We ran DFT-r2SCAN on a neutral carbon monovacancy (VC) in niobium gallium carbide MAX phase (C-rich limit) and found that its formation enthalpy is 2.35 eV.

When a neutral Ir-on-Zr antisite in Zr3IrGa5 in P31m (27-atom cell, from the pure elements) is calculated with DFT-HSE06 (remark: doubtful: it includes the strain energy of another functional's geometry), the formation enthalpy is 2.44 eV.

When neutral interstitial copper (Cu$_\text{i}$) in cubic antiperovskite Na$_3$TeH (40-atom supercell, referenced to the pure elements) is calculated with vdW-DF2 (remark: doubtful: it includes the strain energy of another functional's geometry), the formation enthalpy is 2.87 eV.

When a neutral gold self-interstitial (Au$_\text{i}$) in Sr-Au-Bi compound Sr$_2$AuBi in P4/mmm, no. 123 (32-atom supercell, referenced to the pure elements) is calculated with DFT-PBEsol, the formation enthalpy is -0.17 eV.

When a neutral nitrogen monovacancy (VN) (next to 2 Nb) in yttrium niobium nitride (YNbN$_2$) in Pnma, no. 62 (32-atom supercell, referenced to the pure elements) is calculated with DFT-HSE06 (remark: doubtful: it includes the strain energy of another functional's geometry), the formation enthalpy is 3.08 eV.

When a neutral tin monovacancy (VSn) in Ag$_2$SnSiTe$_4$ in Fmm2, no. 42 (32-atom supercell, referenced to the pure elements) is calculated with DFT-PBEsol, the formation enthalpy is 0.76 eV.

When neutral interstitial fluorine (F$_\text{i}$) in copper cobaltite spinel (28-atom supercell, referenced to the pure elements) is calculated with DFT-r2SCAN, the formation enthalpy is 0.31 eV.

When a neutral oxygen monovacancy (VO) in monocalcium aluminate (CaAl$_2$O$_4$) in P2$_1$/m, no. 11 (Wyckoff position 2e at (0.14, 0.25, 0.07), O-rich limit) is calculated with DFT-r2SCAN, the formation enthalpy is 7.26 eV.

When a neutral Al vacancy in Ti2AlSn in P4/mmm (32-atom cell, from the pure elements) is calculated with DFT-r2SCAN, the formation enthalpy is 1.85 eV.

When a neutral Nb-on-Pd antisite in Zr2NbPd in P4/mmm (32-atom cell, from the pure elements) is calculated with DFT-r2SCAN, the formation enthalpy is 2.06 eV.

We ran SevenNet-l3i5 (machine-learned potential) on a neutral Ir vacancy (site 1 of 2) in TaWIr6 in P-6m2 (24-atom cell, from the pure elements) and found that its formation enthalpy is 2.06 eV.

We ran DFT-PBEsol on a neutral aluminum-on-lanthanum antisite (AlLa) in La-Ru-Pd-Al compound LaRuPd$_2$Al$_4$ in R$\bar{3}$m, no. 166 (32-atom supercell, referenced to the pure elements) and found that its formation enthalpy is 2.89 eV.